First-principles data

r2SCAN run on Eu2BN2Br (space group R-3m) finished: cell volume V (hexagonal axes) = 373.3 Å³, number of formula units Z = 3
PBE run on Li2Au3Sn (space group C2/m) finished: unit cell volume = 214.1 Å³, number of atoms in the cell = 12, volume per atom = 17.84 Å³
rev-vdW-DF2 run on Ba4HgO (space group #63) finished: volume of the unit cell = 1050 Å³, number of formula units Z = 4, volume per atom = 43.75 Å³
r2SCAN run on HfCuGeAs (space group #129) finished: cell volume V = 130.5 Å³, number of formula units Z = 2, volume per atom = 16.31 Å³
r2SCAN+rVV10 run on Cu5Ge2Te7 (space group C2) finished: volume of the conventional unit cell = 727.4 Å³, number of formula units Z = 2
PBEsol run on In3AsSb2 (space group #12) finished: unit-cell volume = 626.6 Å³, number of atoms in the cell = 24
r2SCAN+D4 run on In2Se (space group #164) finished: unit cell volume = 80.88 Å³, number of formula units Z = 1
r2SCAN+rVV10 run on K3AlAs2 (space group #2) finished: cell volume = 1481 Å³, number of formula units Z = 8
PET-OMAD-S (machine-learned potential) run on In4Ga2As3PSb2 (space group #1) finished: volume of the conventional unit cell = 332.2 Å³, number of atoms in the cell = 12
HSE06 run on PdAuAgCu (space group #119) finished: unit cell volume = 124.5 Å³, number of formula units Z = 2
HISS run on MnGe2 (space group #139) (remark: doubtful) finished: conventional cell volume = 104.9 Å³, number of formula units Z = 2, volume per atom = 17.48 Å³
SevenNet-l3i5 (machine-learned potential) run on rock-salt HfN finished: unit cell volume (Z = 4) = 93.40 Å³, volume per atom = 11.67 Å³
r2SCAN run on Cu2PbTe3 (space group #44) finished: unit cell volume = 357.4 Å³, number of atoms in the cell = 12
HISS run on RuPt (space group Pmmn) finished: volume of the unit cell = 55.92 Å³, number of atoms in the cell = 4
PBEsol run on CoGa2S4 (space group #82) finished: unit cell volume = 277.3 Å³, number of formula units Z = 2, volume per atom = 19.80 Å³
LDA run on 1T-CrTe2 (space group P-3m1) finished: cell volume = 72.75 Å³, number of atoms in the cell = 3
PBEsol run on SrPdIn (space group P-62m) finished: volume of the conventional unit cell (Z = 3) = 216.2 Å³, volume per atom = 24.03 Å³
PET-OMat-S (machine-learned potential) run on HfZrSi2O8 (space group #119) finished: unit cell volume = 266.0 Å³, number of formula units Z = 2, volume per atom = 11.08 Å³
r2SCAN run on B27 TiSi finished: unit-cell volume (8 atoms) = 117.9 Å³
LDA run on Al3BN2P2 (space group #115) finished: cell volume (Z = 1) = 101.0 Å³
WC run on half-Heusler TiPtGe (space group #216) finished: unit-cell volume (12 atoms) = 208.4 Å³
BLYP run on RhGa3 (space group #136) finished: unit cell volume = 308.3 Å³, number of formula units Z = 4, volume per atom = 19.27 Å³
HSE06 run on Lu2BiO2 (space group #164) finished: unit cell volume (Z = 1) = 92.10 Å³
r2SCAN run on GaBP2 (space group #115) finished: unit cell volume = 63.40 Å³, number of atoms in the cell = 4